DFT results

Lu<sub>6</sub>Sb<sub>2</sub>V in P-62m was studied in DFT (r2SCAN), where its unit-cell volume equals 233.9 Å³, its number of atoms in the cell equals 9 and its volume per atom equals 25.99 Å³.
Within DFT (r2SCAN), cadmium hexafluorozirconate in P-31c is found to have a unit cell volume of 253.0 Å³ and a number of formula units Z of 2.
Within GFN1-xTB (tight binding), ordered Ge<sub>0.375</sub>Si<sub>0.625</sub> in Cmm2 is found to have a cell volume V of 365.1 Å³ and a number of atoms in the cell of 16.
magnesium hydride in I4<sub>1</sub>/amd was studied in DFT (r2SCAN), where its unit cell volume (12 atoms) equals 134.3 Å³.
Within PET-OMat-S (machine-learned potential), ordered Hf<sub>0.5</sub>Zr<sub>0.5</sub>O<sub>2</sub> in P-4m2 is found to have a unit cell volume of 68.39 Å³, a number of atoms in the cell of 6 and a volume per atom of 11.40 Å³.
Within BLYP, CeIn<sub>3</sub> in Pm-3m is found to have a unit cell volume of 114.2 Å³ and a number of atoms in the cell of 4.
BeCdMg<sub>4</sub>S<sub>3</sub>Te<sub>3</sub> in Cm was studied in DFT-PBEsol, where its unit cell volume equals 617.2 Å³ and its number of atoms in the cell equals 24.
Within DFT (r2SCAN), InIrO<sub>6</sub>Sr<sub>2</sub> double perovskite is found to have a cell volume V (Z = 2) of 262.8 Å³.
Within DFT (r2SCAN), IrNb<sub>3</sub>Ni<sub>4</sub>Pt<sub>2</sub> in C2/m is found to have a unit cell volume (20 atoms) of 279.0 Å³ and a volume per atom of 13.95 Å³.
MgRuCuSn in F-43m was studied in rev-vdW-DF2, where its volume of the conventional unit cell (Z = 4) equals 252.4 Å³.
Within r2SCAN+D4, arsenic triselenide in C2/m is found to have a unit cell volume of 487.8 Å³, a number of formula units Z of 4 and a volume per atom of 24.39 Å³.
pyrite-type zinc peroxide was studied in SevenNet-l3i5 (machine-learned potential), where its unit cell volume (Z = 4) equals 121.7 Å³ and its volume per atom equals 10.14 Å³.
Cu<sub>2</sub>F<sub>8</sub>Ni in C2 was studied in r2SCAN+U, where its unit-cell volume equals 552.2 Å³ and its number of atoms in the cell equals 44.
Within DFT (r2SCAN), AuGdLa in Pnma is found to have a unit cell volume of 345.7 Å³, a number of atoms in the cell of 12 and a volume per atom of 28.81 Å³.
CsO<sub>2</sub>Sb in C2/c was studied in DFT (r2SCAN), where its unit cell volume (Z = 4) equals 387.5 Å³.
ordered Ba<sub>0.25</sub>Sr<sub>0.25</sub>Ca<sub>0.5</sub>TiO<sub>3</sub> in I4/mmm was studied in rigid-ion Morse (force field), where its volume of the conventional unit cell equals 477.1 Å³ and its number of atoms in the cell equals 40.
cubic barium zirconate was studied in DFT-PBE, where its unit cell volume equals 76.01 Å³, its number of formula units Z equals 1 and its volume per atom equals 15.20 Å³.
Ge<sub>7</sub>Si in P-43m was studied in SCAN, where its cell volume equals 179.9 Å³, its number of formula units Z equals 1 and its volume per atom equals 22.49 Å³.
AgCuAl2Te4 in I-4 was studied in DFT-PBEsol, where its unit cell volume equals 453.9 Å³ and its number of atoms in the cell equals 16.
Within DFT (r2SCAN), La3Co4Ga4 in I-43m is found to have a cell volume V (22 atoms) of 420.6 Å³ and a volume per atom of 19.12 Å³.
Within DFT (r2SCAN), CaMg2Sb2 in P-3m1 is found to have a volume of the conventional unit cell of 141.9 Å³ and a number of formula units Z of 1.
HfN<sub>4</sub>Si<sub>2</sub> in P2<sub>1</sub>/m was studied in DFT-PBEsol, where its volume of the unit cell (Z = 2) equals 171.1 Å³.
Within r2SCAN+rVV10, Al<sub>16</sub>Nb<sub>6</sub>Pd<sub>7</sub> in Fm-3m is found to have a volume of the conventional unit cell (Z = 4) of 1781 Å³ and a volume per atom of 15.35 Å³.
Within EAM (force field), TiW in R-3m is found to have a volume of the unit cell (hexagonal axes, Z = 3) of 105.7 Å³.
Within r2SCAN+D4, molybdenum sulfide selenide in P-3m1 is found to have a unit-cell volume of 117.9 Å³ and a number of formula units Z of 2.
Within DFT-PBE, IrSbTa in Pnma is found to have a unit cell volume of 213.4 Å³ and a number of formula units Z of 4.
Within N12, epsilon-iron monosilicide is found to have a unit cell volume of 87.01 Å³ and a number of atoms in the cell of 8.
Within DFT-PBE, Pb2ZrTiO6 in I4mm is found to have a volume of the conventional unit cell (20 atoms) of 281.5 Å³.
BaCu<sub>2</sub>Si in Pmmn was studied in MACE-MPA-0 (machine-learned potential), where its cell volume (8 atoms) equals 175.9 Å³.
SnO2 in P6222 was studied in DFT-PBEsol, where its unit cell volume (9 atoms) equals 204.0 Å³.
LaP<sub>5</sub>Y<sub>4</sub> in Immm was studied in DFT (r2SCAN), where its cell volume V (20 atoms) equals 479.2 Å³.
Within DFT-PBEsol, Ca3Ga2O6 in I4/mmm is found to have a unit-cell volume (Z = 2) of 267.4 Å³.